Computed values

Calculations on Ge2Bi2STe4 (Cm) with PET-OMAD-S (machine-learned potential) yield a unit cell volume (Z = 2) of 545.5 Å³ and a volume per atom of 30.30 Å³.